Calculations on Na in an interstitial position in a-AlN (mean over sites) with HSE06 (remark: this method failed its lab check in oxides; a learned potential made the glass; the carrier often lies away from the defect) yield a (+/0) level relative to the valence band maximum of 3.07 eV and a (+/0) level's depth below the conduction band minimum of 0.45 eV.